First-principles data

Ba2Cu2BiSb (space group P-4m2) by SevenNet-0 (machine-learned potential) → conventional cell volume 369.9 Å³, number of formula units Z 2, volume per atom 30.83 Å³
MgIrGa4 (space group Pmma) by r2SCAN meta-GGA → conventional cell volume 205.4 Å³, number of formula units Z 2
LiSr2NSe (space group P4/mmm) by PET-OMAD-S (machine-learned potential) → conventional cell volume (5 atoms) 105.3 Å³
Zr10VBi5 (space group I422) by r2SCAN meta-GGA → conventional cell volume 735.7 Å³, number of formula units Z 2
Zr4InAl (space group C2/m) by r2SCAN meta-GGA → conventional cell volume 259.6 Å³, number of formula units Z 2
Y2O2Te (space group P-3m1) by DFT (PBEsol) → conventional cell volume 92.19 Å³, number of formula units Z 1, volume per atom 18.44 Å³
Mn2Ti3O8 (space group C2/m) by MACE-MPA-0 (machine-learned potential) (remark: not the ground state) → conventional cell volume 305.3 Å³, number of formula units Z 2
Ir2RhNi (space group I-4m2) by HSE06 hybrid DFT → conventional cell volume 104.2 Å³, number of formula units Z 2, volume per atom 13.02 Å³
Fr2Pa2S5 (space group Cmce) by r²SCAN+rVV10 → conventional cell volume 1009 Å³, number of atoms in the cell 36
Bi2Sb2Se3TeS2 (space group Cm) by PBE+D3(BJ) → conventional cell volume 546.5 Å³, number of formula units Z 2, volume per atom 27.33 Å³
AuCu5 (space group P-62m) by BLYP → conventional cell volume (6 atoms) 81.67 Å³
CsAlS2 (space group C2/c) by HSE06 hybrid DFT → conventional cell volume 510.2 Å³, number of atoms in the cell 16, volume per atom 31.89 Å³
Sr2ZnGeS5 (space group Pbca) by r²SCAN+rVV10 → conventional cell volume 1668 Å³, number of atoms in the cell 72
La2Pd3IrPb4 (space group P4mm) by PET-MAD-S 1.6 (machine-learned potential) → conventional cell volume 239.8 Å³, number of atoms in the cell 10
Heusler FeCo2Ge (space group Fm-3m) by SOGGA → conventional cell volume 178.7 Å³, number of atoms in the cell 16
LaSb2O4Br (space group P4/mmm) by vdW-DF-cx → conventional cell volume 137.9 Å³, number of formula units Z 1, volume per atom 17.24 Å³
BiSc3Ti5O16 (space group C2/m) by r2SCAN meta-GGA → conventional cell volume (Z = 4) 1251 Å³
Nb3Si2 (space group P4/mbm) by r2SCAN meta-GGA → conventional cell volume 158.7 Å³, number of formula units Z 2
Ta2VAlN2 (space group P4/nmm) by HSE06 hybrid DFT → conventional cell volume 140.8 Å³, number of atoms in the cell 12
BeZn2O3 (space group Imm2) by r2SCAN meta-GGA → conventional cell volume (12 atoms) 118.8 Å³
Bi3AsS3Te3 (space group Pm) by PET-OMat-S+D3(BJ) (machine-learned potential) → conventional cell volume 280.6 Å³, number of formula units Z 1, volume per atom 28.06 Å³
SrCu2P2 (space group P4/nmm) by r2SCAN meta-GGA → conventional cell volume (10 atoms) 168.0 Å³
Ge2Si (space group Pmn21) by MACE-MPA-0 (machine-learned potential) → conventional cell volume (12 atoms) 266.7 Å³
InGa2BP4 (space group P1) by GFN1-xTB (tight binding) (remark: doubtful: this method may have relaxed the cell to another structure than the given one) → conventional cell volume 337.5 Å³, number of atoms in the cell 16
MgIr (space group Pm-3m) by r2SCAN meta-GGA → conventional cell volume 29.50 Å³, number of atoms in the cell 2
LaScAl2O6 (space group P4/nbm) by MACE-MPA-0 (machine-learned potential) → conventional cell volume (20 atoms) 209.3 Å³
BiRuO3 (space group R3m) by SevenNet-0 (machine-learned potential) → conventional cell volume (hexagonal axes, Z = 3) 206.8 Å³
CdZnS2 (space group P-4m2) by PET-OMat-S+D3(BJ) (machine-learned potential) → conventional cell volume 88.66 Å³, number of formula units Z 1
Gd3ZnO (space group Pm-3m) by r2SCAN meta-GGA → conventional cell volume (Z = 1) 108.9 Å³
CaWO4 (space group I41/a) by DFT (PBEsol) → conventional cell volume 307.0 Å³, number of atoms in the cell 24
Sc3IrGa2Al3 (space group P-62m) by PET-OMat-S (machine-learned potential) → conventional cell volume 160.5 Å³, number of formula units Z 1
RuTaO4 (space group Cmmm) by DFT (PBE) → conventional cell volume 138.4 Å³, number of atoms in the cell 12